Calculated properties

formula  space group  system  functional  remark  result
tetragonal intermetallic CaPdGa₂Pb  I4mm  -  SOGGA11  doubtful: it relaxed to a cell whose proportions differ from the given one's by over 8%  lowest Γ-point phonon frequency excluding acoustic modes (imaginary reported as negative) -35.17 cm-1
rhombohedral rubidium potassium hydride (Rb₄KH₅)  R-3m  -  r2SCAN meta-GGA  -  lowest Γ-point phonon frequency excluding acoustic modes (imaginary reported as negative) 34.08 cm-1; relative permittivity εr (electronic contribution, averaged over directions) 2.632; directionally averaged long-wavelength refractive index 1.622; birefringence (ne − no) 0.001
monoclinic Bi₃Tl₃Se₂STe₃  Cm  -  PET-OMat-S (machine-learned potential)  -  lowest Γ-point phonon frequency excluding acoustic modes (imaginary reported as negative) 28.21 cm-1
rhombohedral intermetallic Ta₂CoAl₃  R-3m  -  HSE06 hybrid DFT  -  lowest Γ-point phonon frequency excluding acoustic modes (imaginary reported as negative) 112.0 cm-1
rhombohedral rubidium iridium selenide (RbIrSe₂)  R-3m  -  GAM  -  lowest Γ-point phonon frequency excluding acoustic modes (imaginary reported as negative) 62.89 cm-1
CaCu2Sn2  C2/m  -0.5% uniaxial strain along [001]  DFT (PBEsol)  -  lowest Γ-point phonon frequency excluding acoustic modes (imaginary reported as negative) 97.06 cm-1
rhombohedral MgLu₂SiO₆  R-3  -  r2SCAN+D3(BJ)  -  lowest Γ-point phonon frequency excluding acoustic modes (imaginary reported as negative) 89.37 cm-1; relative permittivity εr (electronic contribution, averaged over directions) 3.883; directionally averaged long-wavelength refractive index 1.971; birefringence (ne − no) -0.036
rhombohedral scandium indium aluminum nitride (ScInAl₂N₄)  R-3m  under 7.5 GPa pressure  DFT (PBEsol)  -  lowest Γ-point phonon frequency excluding acoustic modes (imaginary reported as negative) 123.6 cm-1; lattice contribution to the thermal conductivity normal to the c axis at room temperature 19.02 W/(m·K)
cubic lithium copper titanium telluride (LiCu₃TiTe₄)  P-43m  (111)-plane biaxial strain: +1.5%  PET-MAD-S 1.6 (machine-learned potential)  -  lowest Γ-point phonon frequency excluding acoustic modes (imaginary reported as negative) 56.31 cm-1
monoclinic CaHfSi₂O₇  C2  -  r2SCAN meta-GGA  -  lowest Γ-point phonon frequency excluding acoustic modes (imaginary reported as negative) 73.89 cm-1; relative permittivity εr (electronic contribution, averaged over directions) 3.107; directionally averaged long-wavelength refractive index 1.763
orthorhombic Cu₂ZnSnS₂Te₂  Fmm2  -  N12  -  lowest Γ-point phonon frequency excluding acoustic modes (imaginary reported as negative) 58.52 cm-1
In3AlP3As  Amm2  -  DFT (PBEsol)  -  lowest Γ-point phonon frequency excluding acoustic modes (imaginary reported as negative) 49.21 cm-1; κl,avg (300 K) 24.57 W/(m·K); mean κ_lat of the monoisotopic crystal at room temperature 24.65 W/(m·K)
tetragonal tantalum vanadium nitride (Ta₃V₃N₄)  P4mm  -  PET-OMat-S (machine-learned potential)  -  lowest Γ-point phonon frequency excluding acoustic modes (imaginary reported as negative) 40.67 cm-1
tetragonal intermetallic Ti₃TaIn₂  P4/mmm  -  MACE-MPA-0 (machine-learned potential)  -  lowest Γ-point phonon frequency excluding acoustic modes (imaginary reported as negative) 80.69 cm-1
monoclinic Na₂PbGeSe₄  Cm  -  SevenNet-l3i5 (machine-learned potential)  -  lowest Γ-point phonon frequency excluding acoustic modes (imaginary reported as negative) 39.54 cm-1
monoclinic AlPO₄  P2₁  (001)-plane biaxial strain: +2.4%  r2SCAN meta-GGA  -  lowest Γ-point phonon frequency excluding acoustic modes (imaginary reported as negative) 14.22 cm-1
orthorhombic RbO₂Cl  Cmcm  (001)-plane biaxial strain: -1%  r2SCAN meta-GGA  -  lowest Γ-point phonon frequency excluding acoustic modes (imaginary reported as negative) 26.95 cm-1; relative permittivity εr (electronic contribution, averaged over directions) 2.477; directionally averaged long-wavelength refractive index 1.574
hexagonal Rn  P6₃/mmc  under 3 GPa pressure  optB86b-vdW  -  lowest Γ-point phonon frequency excluding acoustic modes (imaginary reported as negative) 30.69 cm-1
monoclinic intermetallic Pt₅Li  C2/m  -  DFT (PBEsol)  -  lowest Γ-point phonon frequency excluding acoustic modes (imaginary reported as negative) 76.30 cm-1
tetragonal intermetallic V₂Ru₃  I4/mmm  -  r2SCAN meta-GGA  -  lowest Γ-point phonon frequency excluding acoustic modes (imaginary reported as negative) 93.52 cm-1
tetragonal GaAlNP  P-4m2  -  DFT (PBEsol)  -  lowest Γ-point phonon frequency excluding acoustic modes (imaginary reported as negative) 93.32 cm-1
Hf2Sn2O  P-3m1  -  HSE06 hybrid DFT  -  lowest Γ-point phonon frequency excluding acoustic modes (imaginary reported as negative) 38.09 cm-1
monoclinic KRbMg₃GeP₄  P2  -1.2% [001] uniaxial strain  DFT (PBEsol)  -  lowest Γ-point phonon frequency excluding acoustic modes (imaginary reported as negative) 56.70 cm-1
tetragonal thallium lithium mercury telluride (TlLiHgTe₂)  I-4m2  -  PET-MAD-S 1.6 (machine-learned potential)  -  lowest Γ-point phonon frequency excluding acoustic modes (imaginary reported as negative) 10.49 cm-1
tetragonal intermetallic Mg₄GaSn  P4/mmm  -  PET-MAD-S 1.6 (machine-learned potential)  -  lowest Γ-point phonon frequency excluding acoustic modes (imaginary reported as negative) 97.31 cm-1
BiGaO3  Pcca  -1.2% uniaxial strain along [001]  r2SCAN+D4  -  lowest Γ-point phonon frequency excluding acoustic modes (imaginary reported as negative) 29.95 cm-1; relative permittivity εr (electronic contribution, averaged over directions) 4.814; directionally averaged long-wavelength refractive index 2.194
tetragonal intermetallic LiBaAlBi₂  I-4m2  -  PET-OMat-S (machine-learned potential)  -  lowest Γ-point phonon frequency excluding acoustic modes (imaginary reported as negative) 52.35 cm-1
tetragonal intermetallic Ti₃PtZn₂  P4mm  -  DFT (PBEsol)  -  lowest Γ-point phonon frequency excluding acoustic modes (imaginary reported as negative) 104.5 cm-1
rhombohedral mercury zinc telluride (HgZnTe₂)  R3m  -  r2SCAN meta-GGA  -  lowest Γ-point phonon frequency excluding acoustic modes (imaginary reported as negative) 17.59 cm-1
orthorhombic potassium platinum sulfide (K₂PtS₂)  Cmc2₁  -  DFT (PBEsol)  -  lowest Γ-point phonon frequency excluding acoustic modes (imaginary reported as negative) 21.31 cm-1; relative permittivity εr (electronic contribution, averaged over directions) 5.413; directionally averaged long-wavelength refractive index 2.326
orthorhombic intermetallic Li₂Ga  Cmcm  +2% [010] uniaxial strain  DFT (PBEsol)  -  lowest Γ-point phonon frequency excluding acoustic modes (imaginary reported as negative) 76.57 cm-1
Sr2PtGe  R3m  -  DFT-LDA  -  lowest Γ-point phonon frequency excluding acoustic modes (imaginary reported as negative) 79.09 cm-1